First-principles data

Al₄RhRu₃Sc₂ (space group P4/mmm, #123)
functional: r2SCAN
density: 6.76 g/cm³
energy above competing phases: 15 meV/atom
cohesive energy: 5.48 eV/atom
states at Fermi level: 0.47 per eV per atom

FeTlTe₂ (space group C2/m, #12)
functional: r²SCAN+rVV10
density: 6.96 g/cm³
energy above competing phases: 6 meV/atom
cohesive energy: 3.26 eV/atom

Tl2Se2O7 (space group C2/c)
functional: r²SCAN+rVV10
density: 6.00 g/cm³
energy above competing phases: 45 meV/atom
cohesive energy: 3.55 eV/atom

Co3Ni3Pt2 (space group Pmmn), 2 + 2 superlattice
functional: PBEsol
density: 13.22 g/cm³
mean distance to the nearest neighbour: 2.534 Å
lattice constant a: 3.596 Å
lattice constant b: 7.185 Å
lattice constant c: 7.224 Å
mean distance from Co to its 12 nearest neighbours: 2.541 Å

ZrMgAs₂Se₆ (space group R3, #146)
functional: r²SCAN+rVV10
density: 4.90 g/cm³
energy above competing phases: 144 meV/atom
cohesive energy: 3.71 eV/atom

non-crystalline aluminum boron oxide (B/(Al+B) = 0.39)
functional: r²SCAN+rVV10
remark: a learned potential made the glass
density: 2.674 g/cm³
Young's modulus: 101.504 GPa
mean coordination of the cations: 4.008
mean bond length: 1.680 Å
formation energy: -2.929 eV/atom

Sr2YBiO6 (space group R-3)
functional: r2SCAN
density: 6.32 g/cm³

Zn₂CsAs₂ (space group I4/mmm, #139)
functional: r2SCAN
density: 5.35 g/cm³
energy above competing phases: 18 meV/atom
cohesive energy: 2.32 eV/atom
states at Fermi level: 0.27 per eV per atom

amorphous Fe50Co26P19Ga5
functional: r2SCAN
remark: a learned potential made the glass
density: 7.490 g/cm³
mean coordination: 12.085
mean bond length: 2.546 Å
formation energy: -0.128 eV/atom

TiCrMn₂S₆ (space group R3, #146)
functional: r2SCAN
remark: not the ground state
density: 3.706 g/cm³
mean distance to the nearest neighbour: 2.416 Å
lattice constant a: 6.128 Å
lattice constant c: 16.62 Å
mean distance from the Ti site to its 6 nearest neighbours: 2.448 Å

discandium carbide (space group R-3m, #166), nonmagnetic calculation
functional: r2SCAN
density: 3.19 g/cm³
cohesive energy: 5.79 eV/atom
states at Fermi level: 0.64 per eV per atom

Pa2BeB10 (space group Pbam)
functional: r2SCAN
density: 7.87 g/cm³
energy above competing phases: -3 meV/atom
cohesive energy: 6.52 eV/atom
states at Fermi level: 0.43 per eV per atom

non-crystalline TiWNbOx (Ti:W:Nb = 66:22:12)
functional: r²SCAN+rVV10
remark: a learned potential made the glass
density: 4.71 g/cm³

Co₈ZrSc₃ (space group R3m, #160)
functional: r2SCAN
density: 7.05 g/cm³

amorphous Ge37Se63
functional: r²SCAN+rVV10
remark: a learned potential made the glass
density: 4.33 g/cm³

Zn₃Au₄CaSr₂ (space group P-4m2, #115)
functional: r2SCAN
density: 8.60 g/cm³

ZnNi₅Fe₄ (space group Pmmm, #47)
functional: r2SCAN
density: 8.57 g/cm³
energy above competing phases: 20 meV/atom
cohesive energy: 4.45 eV/atom
states at Fermi level: 0.51 per eV per atom

non-crystalline Ge–Te–Se (13 at.% Ge, 69 at.% Te and 18 at.% Se)
functional: r²SCAN+rVV10
remark: a learned potential made the glass
density: 5.309 g/cm³
Young's modulus: 18.727 GPa
mean coordination: 2.410
mean bond length: 2.677 Å
formation energy: 0.039 eV/atom

Sn₂Mo₆O (space group Fm-3m, #225)
functional: r2SCAN
density: 9.813 g/cm³
mean distance to the nearest neighbour: 2.372 Å
lattice constant a: 8.248 Å
mean distance from the Mo site to its first shell of neighbours: 2.216 Å

non-crystalline Ge–Se–S (46 at.% Ge, 40 at.% Se and 14 at.% S)
functional: r²SCAN+rVV10
remark: a learned potential made the glass
density: 4.382 g/cm³
Young's modulus: 28.037 GPa
mean coordination: 2.900
mean bond length: 2.441 Å
formation energy: -0.158 eV/atom

TaLi₂N₂F (space group Pmmn, #59)
functional: optB86b-vdW
density: 6.84 g/cm³
energy above competing phases: 22 meV/atom

Ruddlesden-Popper Ta₂LaNa₂O₇
functional: r2SCAN
density: 6.77 g/cm³
energy above competing phases: 68 meV/atom
cohesive energy: 6.44 eV/atom
states at Fermi level: 0.10 per eV per atom

AgAu₂W (space group P4/mmm, #123)
functional: r2SCAN
density: 16.97 g/cm³
mean distance to the nearest neighbour: 2.835 Å
lattice constant a: 2.835 Å
lattice constant c: 8.350 Å
mean distance from the Au site to its 12 nearest neighbours: 2.875 Å

BiSr₂Ba₂SbTe (space group I2₁2₁2₁, #24)
functional: r²SCAN+rVV10
density: 5.60 g/cm³
energy above competing phases: 13 meV/atom
cohesive energy: 3.79 eV/atom

non-crystalline Si-Sr-Mg-O-N (cation ratio Si:Sr:Mg = 79:16:5, N/(N+O) = 0.54)
functional: r²SCAN+rVV10
remark: a learned potential made the glass
density: 3.08 g/cm³

BeMgSe₂ (space group I-42d, #122)
functional: r2SCAN
density: 3.72 g/cm³
energy above competing phases: 44 meV/atom
cohesive energy: 3.80 eV/atom

Ca₂BiO₆As (space group Cmc2₁, #36)
functional: r2SCAN
density: 5.21 g/cm³
energy above competing phases: -28 meV/atom
cohesive energy: 4.92 eV/atom

non-crystalline SiCaAlNaOx (Si:Ca:Al:Na = 61:20:10:9)
functional: r²SCAN+rVV10
remark: a learned potential made the glass
density: 2.623 g/cm³
Young's modulus: 71.907 GPa
mean coordination of the cations: 4.602
mean bond length: 1.941 Å
formation energy: -3.052 eV/atom

non-crystalline SiLaAlOx (Si:La:Al = 56:36:8)
functional: r²SCAN+rVV10
remark: a learned potential made the glass
density: 4.09 g/cm³

non-crystalline SiBiHfOx (Si:Bi:Hf = 50:39:11)
functional: r²SCAN+rVV10
remark: a learned potential made the glass
density: 5.85 g/cm³

WHf₃C₄ (space group R-3m, #166)
functional: r2SCAN
density: 13.49 g/cm³
energy above competing phases: 17 meV/atom
cohesive energy: 8.03 eV/atom
states at Fermi level: 0.06 per eV per atom

Pd8Te (space group I4/mmm)
functional: r2SCAN
density: 11.60 g/cm³
energy above competing phases: 12 meV/atom
cohesive energy: 4.02 eV/atom
states at Fermi level: 0.99 per eV per atom